MACE-MPA-0 (machine-learned potential) run on Sc₆AsP₄Bi (C2/m) (remark: without LO-TO splitting) finished: highest Γ-point phonon frequency = 314 1/cm
r2SCAN run on Nb2Ru3Ge2 (R3m), (01-15) surface, ending in Nb over Ru and Ge, from the bulk band edges finished: surface ionization potential = 3.92 eV
WC run on Pt₂GeSi (Cm) finished: average volume per atom = 16.8 A^3/atom
BLYP run on LuHfZr2 (Cmmm), on the lattice of ScHfZr2 finished: near-Fermi-level density of states (DOS, window half-width ≈ 0.2 eV) = 1.317 states/eV per atom, mean Fermi speed = 4.329 10⁵ m/s